With PBEsol, we obtain for ordered Mn₂CoSi₀.₇₅Ge₀.₂₅ (space group P4̄3m) an E_f of -0.37 eV per atom.

With r2SCAN+SOC, we obtain for ordered Ga₀.₂Al₀.₈As₀.₂Sb₀.₈ (space group Imm2) (remark: doubtful: it includes the strain energy of another functional's geometry) an E_f of -0.30 eV per atom.